First-principles data

WC predicts that rutile WO2 in P42/mnm has a DOS within ~0.4 eV of E_F of 0.277 states/eV per atom.
TPSSh predicts that InAl2P2Sb in Cm has a calculated lowest direct band-gap energy E_dir of 1.677 eV.
r2SCAN + SOC predicts that Co2TaY in P4/mmm has a μ_orb of Co (spins ∥ c) of 0.066 μB and an orbital moment μ_L of Co for spins parallel to the a axis of 0.068 μB.
r2SCAN predicts that cubic CdRbF3 has a formation energy of -2.71 eV per atom.
r2SCAN predicts that Sn2Ir3Sc in P6/mmm has a calculated E_gap of 0.00 eV.
r2SCAN+rVV10 predicts that ordered AgIn0.5Al0.5Se2 in I-4 (at 300 K) has a median MFP of heat-carrying phonons of 4.0 nm, a median heat-carrier speed of 1.2 km s⁻¹ and a median relaxation time τ of the heat carriers of 3.6 ps.
r2SCAN+U predicts that VMgP2O7 in P-1 has a formation energy of -2.63 eV per atom.
r2SCAN+U+rVV10 shifted to the HSE06 gap predicts that ordered Rb0.5Na0.5FeCl4 in C2/m has a RI (long-wavelength limit) of 1.71, an ε_∞ of 2.92, a refractive index at 589 nm of 1.76, a static electronic birefringence of 0.036, a birefringence Δn at 589 nm of 0.044 and an Abbe no. of 16.
r2SCAN+rVV10 predicts that amorphous Zn46Si30Ga24 oxide (remark: a learned potential made the glass) has a specific heat capacity in the harmonic approximation at 500 K of 0.664 J/g·K and a specific heat capacity in the harmonic approximation at 600 K of 0.692 J/g·K.
r2SCAN with HSE06 band edges gives fluorine substituting for oxygen in ZrK2Ge2O7 in C2/c (site 8f at 0.13 0.06 0.46, in the growth that favours it most) a ΔH_f (E_F = E_VBM + E_g/2) of 0.36 eV.
r2SCAN predicts that Tl2CoLu in Pmma (remark: the magnetic order is undecided) has a net spin moment of 0.41 Bohr magnetons per atom.
WC gives AlSiP in R3m (remark: doubtful: it includes the strain energy of another functional's geometry) a formation energy of -0.34 eV per atom.
r2SCAN gives Ru2ZrSiGe in Pmmn (2 + 2 superlattice) (remark: doubtful: the k-mesh, or the interpolation on it, may be too coarse) a DOS within ~0.4 eV of E_F of 0.412 states/eV per atom.
r2SCAN+rVV10 gives MgS(100) covered by ScN(100) a work of separation W_sep of 0.56 J m⁻², a shortest nearest-neighbour distance across the interface of 2.18 angstrom and an interfacial dipole energy of -0.62 eV.
r2SCAN predicts that SnCuIrHf in F-43m has a Hf 5d orbital occupancy per atom of 3.2, an occupied Hf 5d band center relative to the valence band maximum of -3.05 eV, an Ir 5d orbital occupancy per atom of 8.1, an occupied Ir 5d band center relative to the valence band maximum of -3.19 eV, a Cu 3d orbital occupancy per atom of 9.8 and an occupied Cu 3d band center relative to the valence band maximum of -3.45 eV.
r2SCAN+rVV10 shifted to the HSE06 gap gives C20H18CdN2O10 in P-1 an index of refraction at 26° to the b-axis for a wavelength of 589 nm of 1.67, an index of refraction at 589 nm for light polarized 14° from the c-axis of 1.82 and an index of refraction at 31° to the a-axis for a wavelength of 589 nm of 1.96.
r2SCAN gives a neutral hydrogen vacancy in LiF2H in R-3m (32-atom cell) a total magnetization of the cell of 1 μB and a largest local magnetic moment (spin contribution) of 0.452 μB.
PBEsol gives a thin (10-10)-oriented layer of AgHf6Sb2 (about 13 Å thick (on the ordered crystal's own axes)) an electron work function of 4.06 eV.
r2SCAN with HSE06 band edges gives O vacancy in Ca4AsPO in I4mm (in the growth that favours it most) (remark: further charges may be stable) a formation energy in the +2 charge state with the Fermi level at the valence band maximum of -0.99 eV, a formation energy in the +1 charge state with the Fermi level at the valence band maximum of -0.91 eV and a formation energy in the 0 charge state with the Fermi level at the valence band maximum of 0.52 eV.
r2SCAN+rVV10 predicts that AlZnSrBa in R3m has a principal component of the electric field gradient at the aluminum site of 0.78 ×10²¹ V/m², an electric field gradient asymmetry η at the aluminum nucleus of 0.00, an unsigned quadrupole coupling constant (QCC) of Al of 2.76 MHz and a highest zero-field quadrupole resonance frequency of the Al nuclei of 0.828 MHz.
HSE06 predicts that interstitial gallium paired with boron substituting for gallium in hexagonal GaN has a complex binding energy (neutral defects, positive = bound) of 3.66 eV.
r2SCAN gives InMn4Ti5 in P4/mmm an imaginary part of the dielectric constant due to interband transitions at 0.5 eV of 52, an imaginary part of the dielectric constant due to interband transitions at 0.75 eV of 41, an imaginary part of the dielectric constant due to interband transitions at 1 eV of 38, an imaginary part of the dielectric constant due to interband transitions at 1.25 eV of 30, an imaginary part of the dielectric constant due to interband transitions at 1.5 eV of 24 and an imaginary part of the dielectric constant due to interband transitions at 2 eV of 25.
HSE06 predicts that interstitial sulfur in ordered BaSe0.8S0.2 in Immm has an E(2+/0) - E_VBM of 0.13 eV, an E_CBM - E(2+/0) of 2.71 eV, an E(0/2-) - E_VBM of 2.53 eV and an E_CBM - E(0/2-) of 0.30 eV.
r2SCAN predicts that the (010) surface plane of GaCd2AgSe4 in Cm (8.4 Å film) has a surface electron affinity χ of 4.20 eV.